Simulation summary

Task: estimate the PBEsol result for monoclinic NiLaBaSbO6 (space group Cm) (external pressure of 8 GPa) (remark: doubtful).
Answer: electron effective mass 1.57 electron masses

Q: What does r2SCAN give for a (111)-oriented surface of orthorhombic RhCoFe2 (space group Pmma)?
A: The work function is 4.46 eV.

Task: estimate the r2SCAN result for CaYZn4 (space group Immm).
Answer: density of states within about 0.2 eV of the Fermi level 0.525 states/eV per atom

Q: What does r2SCAN give for tetragonal PtRh2Co (space group P4/mmm)?
A: The field gradient Vzz (Co) is 4.35 ×10²¹ V/m², the field gradient's asymmetry (Co) is 0.00, the quadrupole coupling size (Co) is 44.2 MHz, the highest NQR line (Co) is 9.48 MHz and the field gradient Vzz (Rh) is 1.15 ×10²¹ V/m².

Q: What does LDA give for a (01-12)-oriented surface of rhombohedral Zr5Hf3N8 (space group R-3m)?
A: The surface energy is 1.82 J/m².

Q: What does r2SCAN give for AgAu3Zn6 (space group P21/m)?
A: The resistivity times mean free path along worst axis is 12.5 ×10⁻¹⁶ Ω m².

Task: estimate the r2SCAN result for La3Ga2Si4 (space group C2/m).
Answer: shear modulus 45.2 GPa, Young's modulus 113 GPa, Poisson ratio 0.26, density 5.52 g/cm³, hydrostatic bulk modulus 74.3 GPa and universal anisotropy index 1.1

Task: estimate the MACE-MPA-0 (machine-learned potential) result for UCo4Sn (space group F-43m).
Answer: volume 14.2 Å³ per atom